DFT results

SevenNet-0 (machine-learned potential) run on O6 Sr2 Ti1 Zr1 in #12 finished: G_VRH = 70.27 GPa, E_Hill = 183.5 GPa, Poisson's ratio (Hill) = 0.306, longitudinal acoustic velocity (polycrystalline average) = 7.002 km s⁻¹, aggregate shear-wave velocity V_S = 3.705 km s⁻¹, θ_D^el = 520.3 K
r2SCAN run on Al1 Ru1 Y1 in #62 finished: Re(ε) at 633 nm = -8.4, imaginary permittivity ε″ at 633 nm = 31